orthorhombic Al$_{3}$SnV$_{12}$ [Pmmm, #47]; r2SCAN; mean density of states in a window of roughly ±0.4 eV centred on E$_{F}$ 1.250 states/eV per atom
La4Ni2Zn2BC [I4/mmm]; optB86b-vdW; mean density of states in a window of roughly ±0.4 eV centred on E$_{F}$ 0.783 states/eV per atom
tetragonal CoLa$_{8}$Rh$_{5}$ [I$\bar{4}$, #82]; r2SCAN; mean density of states in a window of roughly ±0.4 eV centred on E$_{F}$ 0.575 states/eV per atom
Ti5ZnGa2 [C2/m], Au substituting for Zn, 1 in 4; r2SCAN+D3(BJ); mean density of states in a window of roughly ±0.4 eV centred on E$_{F}$ 0.895 states/eV per atom
Mg3CuTi4N8 [P1]; vdW-DF2; mean density of states in a window of roughly ±0.4 eV centred on E$_{F}$ 0.091 states/eV per atom
hexagonal Mo$_{2}$N$_{3}$Zr [P6$_{3}$/mcm, #193], neutral molybdenum antisite on the zirconium site, simulation box of 36 atoms; HSE06; mean density of states in a window of roughly ±0.4 eV centred on E$_{F}$ 0.348 states/eV per atom
Sc2Rh4Ni2BC [P4/mmm], 2 + 2 superlattice; vdW-DF; mean density of states in a window of roughly ±0.4 eV centred on E$_{F}$ 0.462 states/eV per atom
tetragonal Cu$_{2}$HfIn$_{2}$Ni$_{2}$Ti [P$\bar{4}$m2, #115]; r2SCAN; mean density of states in a window of roughly ±0.4 eV centred on E$_{F}$ 0.456 states/eV per atom
monoclinic Fe$_{5}$S$_{8}$V [Pm, #6]; OFR2; mean density of states in a window of roughly ±0.4 eV centred on E$_{F}$ 0.730 states/eV per atom
9R-barium ruthenate, +5.4% shear, axes [1$\bar{1}$00] and [11$\bar{2}$0]; PBEsol; mean density of states in a window of roughly ±0.4 eV centred on E$_{F}$ 0.586 states/eV per atom; strain energy per atom 6.506 meV/atom; shear stress 2.830 GPa
VNi2Si3 [I-42d]; v2-sregTM; mean density of states in a window of roughly ±0.4 eV centred on E$_{F}$ 0.507 states/eV per atom; spin polarisation in the vicinity of the Fermi level 41.34 %; highest spin magnetic moment among all atomic sites 0.727 Bohr magnetons
Ir3SiGe [P2/m], 1 + 1 superlattice; PBEsol; mean density of states in a window of roughly ±0.4 eV centred on E$_{F}$ 0.240 states/eV per atom
cubic perovskite CsF$_{3}$Fe, neutral hydrogen in an interstitial position, simulation box of 35 atoms; r2SCAN+rVV10 (remark: doubtful: the cells may differ in a second way, such as a distortion that only some of them made, so their differences needn't come from the stated change); mean density of states in a window of roughly ±0.4 eV centred on E$_{F}$ 0.056 states/eV per atom
orthorhombic Ag$_{3}$F$_{7}$Fe [Cmmm, #65], +3.6% shear, axes [100] and [001]; r2SCAN; mean density of states in a window of roughly ±0.4 eV centred on E$_{F}$ 0.356 states/eV per atom; spin polarisation in the vicinity of the Fermi level 56.08 %; highest spin magnetic moment among all atomic sites 4.246 Bohr magnetons; strain energy per atom 0.727 meV/atom; shear stress 0.469 GPa
HfTiZnN [P2/c], 2 + 2 superlattice; r2SCAN; mean density of states in a window of roughly ±0.4 eV centred on E$_{F}$ 0.443 states/eV per atom
monoclinic Se$_{2}$Te$_{3}$Y$_{6}$ [C2/m, #12], neutral yttrium vacancy (next to 3 Se and 3 Te), simulation box of 33 atoms; v2-sregTM; mean density of states in a window of roughly ±0.4 eV centred on E$_{F}$ 0.634 states/eV per atom
cubic Fe$_{6}$GeSi [Pm$\bar{3}$, #200], 1:1 superlattice; PBEsol; mean density of states in a window of roughly ±0.4 eV centred on E$_{F}$ 0.795 states/eV per atom; spin polarisation in the vicinity of the Fermi level -3.52 %; highest spin magnetic moment among all atomic sites 2.161 Bohr magnetons; magnetocrystalline anisotropy energy (positive for an easy axis) 0.000 meV/atom; magnetocrystalline anisotropy constant K (K > 0 for an easy axis) 0.000 MJ/m³; orbital moment of the most magnetic element 0.047 Bohr magnetons
Ca3MgC [Pm-3m]; LAK; mean density of states in a window of roughly ±0.4 eV centred on E$_{F}$ 0.934 states/eV per atom
tetragonal In$_{6}$LaY [P4/mmm, #123]; r2SCAN; mean density of states in a window of roughly ±0.4 eV centred on E$_{F}$ 0.432 states/eV per atom
cubic Al$_{8}$Cu$_{3}$Ru [Pm$\bar{3}$m, #221], cadmium atom occupying an aluminum lattice site, substituted fraction x = 1/32; HSE12s; mean density of states in a window of roughly ±0.4 eV centred on E$_{F}$ 0.319 states/eV per atom
tetragonal CLa$_{2}$SnSr [P4/mmm, #123]; BEEF-vdW; mean density of states in a window of roughly ±0.4 eV centred on E$_{F}$ 0.391 states/eV per atom
monoclinic Sb$_{6}$ScY$_{5}$ [C2/m, #12], ε$_{biax}$ = -0.75% in the (001) plane; HLE17; mean density of states in a window of roughly ±0.4 eV centred on E$_{F}$ 0.126 states/eV per atom
Ca2GdO3 [C2/m]; r2SCAN; mean density of states in a window of roughly ±0.4 eV centred on E$_{F}$ 0.189 states/eV per atom; highest spin magnetic moment among all atomic sites 7.022 Bohr magnetons
rhombohedral AlCa$_{2}$La$_{2}$Zn$_{2}$ [R$\bar{3}$m, #166], 2:2 superlattice; TM; mean density of states in a window of roughly ±0.4 eV centred on E$_{F}$ 1.050 states/eV per atom